Simulation summary

HSE03 predicts that Co8Sn [I4/mmm] has a calculated band gap of 0.00 eV.
BLYP gives tetragonal zircon BiVO4 [I41/amd] a calculated band gap of 2.79 eV.